Computed values

Formula & Symmetry & Functional & Result \\
\hline
hexagonal GeO$_{2}$ & - & r2SCAN+rVV10 & volume of the conventional unit cell 118.6 Å³; number of atoms in the cell 9 \\
Heusler TiCu2In & Fm-3m & PET-OMAD-S (machine-learned potential) & volume of the unit cell 234.1 Å³; number of formula units Z 4 \\
cubic Ba$_{2}$TiSnO$_{6}$ & Fm-3m, no. 225 & r²SCAN & cell volume V (Z = 4) 537.8 Å³ \\
Ga4PAsSb2 & Amm2 & PET-OMAD-S (machine-learned potential) & cell volume (16 atoms) 396.0 Å³ \\
orthorhombic SrCoZn$_{2}$Al$_{2}$ & Pmma, no. 51 & GGA-PBE & unit cell volume 229.7 Å³; number of atoms in the cell 12 \\
orthorhombic LiLaPbP$_{2}$ & Pmmm, no. 47 & SevenNet-0 (machine-learned potential) & volume of the conventional unit cell 113.8 Å³; number of atoms in the cell 5 \\
Cs4LiInSn3 & Cc & r²SCAN & unit cell volume 1602 Å³; number of atoms in the cell 36; volume per atom 44.51 Å³ \\
orthorhombic Fr$_{2}$GeAs$_{2}$ & Ibam, no. 72 & HSE & conventional cell volume 784.3 Å³; number of atoms in the cell 20; volume per atom 39.22 Å³ \\